tetragonal CuHf2P3 in No. 115 was studied in DFT (PBEsol), where its unit cell volume (Z = 1) equals 95.59 Å³.
orthorhombic CsRb3Na2O6 in No. 25 was studied in MACE-MPA-0 (machine-learned potential), where its unit cell volume (24 atoms) equals 527.8 Å³ and its volume per atom equals 21.99 Å³.